DFT results

orthorhombic YSc5Cu6 (space group Immm, orthorhombic) / r2SCAN meta-GGA / R at λ = 450 nm 29 % / R at λ = 550 nm 41 % / R at λ = 633 nm 46 % / R at λ = 650 nm 47 %
orthorhombic Sc5NiGa2 (space group Pbam, orthorhombic) / r2SCAN meta-GGA / R at λ = 450 nm 45 % / R at λ = 550 nm 45 % / R at λ = 633 nm 52 % / R at λ = 650 nm 52 %